| formula | symmetry | system | theory | non-dissociative N2 adsorption energy with the RPBE functional [eV] |
|---|---|---|---|---|
| Ru2ZrAl | Fm-3m | (110) surface | RPBE | -0.80 |